SevenNet-l3i5 (machine-learned potential) predicts that Zn6HfMg2 [P6/mmm] has a wavenumber of the lowest-lying optical phonon at the Brillouin zone centre (negative if imaginary) of 62.01 1/cm. PBE0 gives zinc orthovanadate [P-1] a wavenumber of the lowest-lying optical phonon at the Brillouin zone centre (negative if imaginary) of 72.91 1/cm.